Calculated properties

- L10 MnPt (110) with a monoclinic NbTe2 (20-1) overlayer: r2SCAN+rVV10 interface separation energy 1.51 J/m², closest atomic contact across the interface 2.68 Å, work function difference (NbTe2 minus MnPt) 0.43 eV